{"formula": "SrCuZnGe2", "sg": "I-4m2", "xc": "r2SCAN", "imaginary part of the interband dielectric function at 0.5 eV": 12, "imaginary part of the interband dielectric function at 0.75 eV": 15, "imaginary part of the interband dielectric function at 1 eV": 9.7, "imaginary part of the interband dielectric function at 1.25 eV": 9.6, "imaginary part of the interband dielectric function at 1.5 eV": 19, "imaginary part of the interband dielectric function at 2 eV": 15}